First-principles data

crystal  symmetry  system  functional  result
TmCu4Ag  F-43m  (110) surface  DFT-r2SCAN  surface formation energy 1.68 J/m²
Cu2CdSnSeSTe2  Cm  -  DFT-PBEsol  electronic DOS in a window of about ±0.2 eV centered on the Fermi energy 0.079 states/eV per atom